First-principles data

crystal	symmetry	theory	remark	result
La3Ga2	I4/mmm, No. 139	HSEsol	-	conventional cell volume 282.5 Å³; number of atoms in the cell 10; volume per atom 28.25 Å³
Sn2PbSi5	Cmm2, No. 35	GFN1-xTB (tight binding)	-	conventional cell volume (16 atoms) 410.3 Å³
Ga6AsP3Sb2	P1, No. 1	r²SCAN	-	conventional cell volume 279.0 Å³; number of formula units Z 1
MgAl2O4 spinel	Fd-3m	MACE-MPA-0+D3(BJ) (machine-learned potential)	-	conventional cell volume (56 atoms) 532.2 Å³; volume per atom 9.504 Å³
hexagonal close-packed Ta	-	vdW-DF3-opt1	-	conventional cell volume 36.48 Å³; number of atoms in the cell 2
CuBiTe2	R3m, No. 160	DFT-LDA	-	conventional cell volume (hexagonal axes, Z = 3) 374.4 Å³
TaFeRuAl	P4/nmm, No. 129	r²SCAN	-	conventional cell volume (8 atoms) 108.9 Å³; volume per atom 13.61 Å³
W6PtGa	Pm-3, No. 200	OFR2	-	conventional cell volume 123.1 Å³; number of formula units Z 1
wurtzite AlN	P63mc	DFT-LDA	-	conventional cell volume 40.84 Å³; number of atoms in the cell 4
CoPt4CuAl2	Amm2, No. 38	GGA-PBEsol	-	conventional cell volume (Z = 2) 216.6 Å³
CsNa2P	R-3m, No. 166	HSE	-	conventional cell volume (hexagonal axes) 391.3 Å³; number of formula units Z 3
KNaSb2S4	P1, No. 1	r²SCAN	-	conventional cell volume 451.7 Å³; number of atoms in the cell 16
BaOs2AsP	P4/mmm	r²SCAN	-	conventional cell volume (Z = 2) 209.2 Å³
NiNb2O6	P1	r2SCAN+U	-	conventional cell volume (Z = 2) 204.5 Å³; volume per atom 11.36 Å³
Cs2InSbI6	Fm-3m, No. 225	MACE-MPA-0 (machine-learned potential)	-	conventional cell volume 2010 Å³; number of atoms in the cell 40
ThNi2	Fd-3m, No. 227	GGA-PBEsol	-	conventional cell volume 375.1 Å³; number of formula units Z 8
P2Te2SeS	P-1, No. 2	rev-vdW-DF2	-	conventional cell volume 322.8 Å³; number of formula units Z 2
Cs3LiF4	C2/m, No. 12	r²SCAN	-	conventional cell volume (32 atoms) 710.4 Å³; volume per atom 22.20 Å³
ZrMo2VSi4	Pmm2	PET-MAD-S 1.6 (machine-learned potential)	-	conventional cell volume 120.5 Å³; number of atoms in the cell 8
CsHf2Ge2S2	I4/mmm, No. 139	r2SCAN+rVV10	-	conventional cell volume (Z = 2) 295.1 Å³
GeTeSe	Cc	r2SCAN+rVV10	-	conventional cell volume 368.3 Å³; number of atoms in the cell 12; volume per atom 30.69 Å³
Ir12Sn3Ge	P-42m, No. 111	r²SCAN	-	conventional cell volume 246.2 Å³; number of formula units Z 1
Li11Sn3	Immm, No. 71	GGA-PBE	-	conventional cell volume 495.9 Å³; number of atoms in the cell 28
BaPtTe	Cmcm, No. 63	r2SCAN+rVV10	-	conventional cell volume 343.8 Å³; number of formula units Z 4; volume per atom 28.65 Å³
RbAu	P63/mmc	r²SCAN	-	conventional cell volume 282.8 Å³; number of formula units Z 4; volume per atom 35.35 Å³
MoPt	P4/nmm, No. 129	rSCAN	-	conventional cell volume (4 atoms) 61.61 Å³
SrCoF6	R-3m, No. 166	GGA-PBEsol	doubtful	conventional cell volume (hexagonal axes, 24 atoms) 289.1 Å³
YNbO2(SeO3)2	P2_1/c, No. 14	HSE	-	conventional cell volume (48 atoms) 835.2 Å³; volume per atom 17.40 Å³
Co4Cu	I4/m, No. 87	MACE-MPA-0 (machine-learned potential)	-	conventional cell volume 111.5 Å³; number of formula units Z 2
Cu4PtAg4	I4/mmm	r²SCAN	-	conventional cell volume 262.6 Å³; number of atoms in the cell 18
InAlBi2	P-4m2, No. 115	r2SCAN+rVV10	-	conventional cell volume (4 atoms) 138.9 Å³
Sc4CP2	I4/mmm, No. 139	r2SCAN+SOC	-	conventional cell volume (14 atoms) 248.8 Å³